Hf₂Rh₃Zn [P3̄m1, trigonal] by r2SCAN -> reflectance dip wavelength 550 nm, R at the reflectance dip 38 %
BaTa₄O₆ [P4/mmm, tetragonal], spin-orbit: if heavy by the Boltzmann equation for a metal (r2SCAN, scaled by Ziman's formula, with PBEsol's spin-orbit correction) -> ρ_ph(77 K) from Ziman's formula (r2SCAN, with any SOC correction) 2.89 μΩ cm
SrNi2Al9 [P6/mmm] by r2SCAN -> electrical resistivity at 300 K 20.0 μΩ cm
Hf₄InN [P2/m, monoclinic] by r2SCAN -> Hf-5d N(E_F) per eV per Hf atom 0.51, In-5s N(E_F) per eV per In atom 0.010, In-5p N(E_F) per eV per In atom 0.20, N-2p N(E_F) per eV per N atom 0.056
Li₂Ag₃OsO₆ [C2/m, monoclinic] by r2SCAN shifted to the HSE06 gap -> n(0) 3.46, ε_∞ 11.9, refractive index at 589 nm 2.38, zero-frequency electronic birefringence Δn(0) 1.083, birefringence (λ = 589 nm) 0.772, direct absorption edge (α = 1 μm⁻¹) 1.16 eV
NH₄NaPO₃F·H₂O [Pc, monoclinic] by r2SCAN+rVV10 and r2SCAN -> C46 0.7 GPa
SrNiS3 [P63/mmc] by LDA -> electronic DOS in a window of about ±0.2 eV centered on the Fermi energy 0.375 states/eV per atom
KLiTe [P4/nmm, tetragonal] by GW (G0W0 from r2SCAN) -> calculated bandgap energy 4.30 eV
CaBi₃O(PO₄)₃ [P2₁/m, monoclinic] by r2SCAN -> convex hull distance ΔE_hull 95 meV per atom, cohesive energy per atom 4.97 eV per atom, theoretical density 5.54 g cm⁻³, SOC-corrected formation energy -2.090 eV per atom
FeOF (iron oxyfluoride) [Pmn2₁, orthorhombic] by r2SCAN+U -> average phonon frequency of the Fe atoms 257 cm-1, average phonon frequency of the O atoms 466 cm-1, average phonon frequency of the F atoms 273 cm-1
Sc₆SiS₄ [Cmcm, orthorhombic] by r2SCAN -> product of resistivity and electron mean free path along the least favourable axis 35.9 ×10⁻¹⁶ Ω m²
ZrTaV₂Se₆ [P3̄c1, trigonal] by r2SCAN+rVV10 -> V/N 20.8 Å³ per atom